Rb$_{6}$Ba$_{3}$P$_{4}$S$_{16}$ [P-42m], site: Ba1; r²SCAN+U, at the ground state's structure; estimated energy gap from the Eu²⁺ 5d level to the bottom of the conduction band: 0.69 eV
matlockite-type BaHBr; r²SCAN+U, at the ground state's structure; estimated energy gap from the Eu²⁺ 5d level to the bottom of the conduction band: 0.06 eV